Calculated properties

* Si: the Si(001) surface with 1 Ge, 4 O and 1 H added, and 1 Si removed, structure 6da6ae: r2SCAN meta-GGA energy from the start -1.58 eV
* HfO2: the (−111) surface of monoclinic HfO2 with 2 Cl, 2 F and 2 H added, structure 4c2b5b: PBEsol energy from the start 0.01 eV